Simulation summary

cadmium selenochromite spinel by LDA (VWN) -> net moment per formula unit 5.98 μB
Ca2HBr2F [#115] by r²SCAN -> total magnetic moment 0.00 μB per formula unit
GdIrGe2 [#71] by r²SCAN -> M_tot per f.u. 0.00 μB
NaCa12Sn4SbTe18 [#8] by r²SCAN -> magnetic moment 0.00 μB per formula unit